Within DFT-r2SCAN, the calcium palladium arsenide CaPd2As (space group Pnma) is found to have an ε_1 at 633 nm of 3.8 and an imaginary part of the dielectric constant at a wavelength of 633 nm of 15.